Simulation summary

Ag2HfWO6 (R3, rhombohedral) / CHGNet 0.3.0+D3(BJ) (machine-learned potential) / cell volume V (hexagonal axes): 411.4 Å³ / number of formula units Z: 3
Fe12CoNiPt2 (I4/mmm) / EAM (force field) / cell volume V: 368.4 Å³ / number of formula units Z: 2
K2Te2O5 (C2/c, monoclinic) / r²SCAN / cell volume V: 687.2 Å³ / number of atoms in the cell: 36
PbHfO4 (P2/c, monoclinic) / r²SCAN / cell volume V (Z = 2): 180.0 Å³
Sr5Si3 (I4/mcm, tetragonal) / r²SCAN / cell volume V: 1035 Å³ / number of atoms in the cell: 32
MgSc2O4 (Fd-3m) / r²SCAN / cell volume V (56 atoms): 669.2 Å³ / volume per atom: 11.95 Å³
ZnAgCu (I4mm, tetragonal) / r²SCAN / cell volume V (6 atoms): 84.62 Å³
anatase TiO2 / WC / cell volume V: 136.6 Å³ / number of atoms in the cell: 12
Ba2Se7O16 (P1, triclinic) / r²SCAN / cell volume V: 457.5 Å³ / number of atoms in the cell: 25
MgHg6Se5Te2 (R3m, rhombohedral) / r²SCAN / cell volume V (hexagonal axes, 42 atoms): 1296 Å³
Tl3CuNb2Se12 (P2_1/c, monoclinic) / PBE0 / cell volume V (Z = 4): 2073 Å³
NaSiH (P21/m) / MACE-MPA-0 (machine-learned potential) / cell volume V: 102.3 Å³ / number of formula units Z: 2
zinc-blende SiGe (F-43m) / mBEEF / cell volume V: 169.4 Å³ / number of atoms in the cell: 8
Sn2SiO6 (P2_1/c, monoclinic) / r2SCAN+rVV10 / cell volume V: 410.0 Å³ / number of formula units Z: 4
Zr3Ta2C5 (C2/m, monoclinic) / r²SCAN / cell volume V (Z = 2): 243.6 Å³ / volume per atom: 12.18 Å³
InSbSe3 (Pnma, orthorhombic) / HSE06+D3 / cell volume V (Z = 4): 510.8 Å³
MnGe (P2_13, cubic) / PBEsol / cell volume V (8 atoms): 102.6 Å³
Sn3SiS8 (P-4) / PBEsol / cell volume V (12 atoms): 312.1 Å³ / volume per atom: 26.01 Å³
FeCoB2 (Amm2) / r²SCAN / cell volume V (8 atoms): 62.32 Å³ / volume per atom: 7.790 Å³
AuCu3-type ScIn3 (Pm-3m) / vdW-DF-C09 / cell volume V: 89.36 Å³ / number of formula units Z: 1
ordered TlGaSe0.5Te1.5 (Fmm2, orthorhombic) / PET-MAD-S 1.6 (machine-learned potential) / cell volume V (32 atoms): 978.4 Å³
TiAu2Cu (P4/mmm, tetragonal) / PBEsol / cell volume V: 61.28 Å³ / number of atoms in the cell: 4 / volume per atom: 15.32 Å³
CoNi2Si6 (Immm, orthorhombic) / PBEsol / cell volume V: 228.6 Å³ / number of formula units Z: 2
Sn2GeSi (Cm, monoclinic) / WC / cell volume V: 176.0 Å³ / number of formula units Z: 2